Computed values

Compound	Space group	Functional	Result
PSU₂	R3̄m	r2SCAN	volume 22.5 Å³ per atom
C14H19NO5	P1	r2SCAN	r2SCAN gap without the coupling 3.75 eV